formula	space group	theory	remark	result
AlHoO3	Pnma, no. 62	DFT (r2SCAN)	4f levels left out	calculated E_gap 6.56 eV
B6La4O15	C2/c, no. 15	DFT (r2SCAN)	-	electronic contribution to the dielectric constant 3.62; lowest zone-centre optical mode frequency 57 cm⁻¹; frequency of the highest optical mode at the Γ point (LO–TO splitting included) 1158 cm⁻¹
AuC2Hf4Si	P-6m2, no. 187	DFT (r2SCAN)	-	principal component of the electric field gradient at the silicon site -7.75 ×10²¹ V/m²; EFG asymmetry (Si) 0.00; EFG asymmetry (C) 0.00
BiAlRuTe5	Pmn21	r²SCAN+rVV10	-	volume per atom 30.2 Å³/atom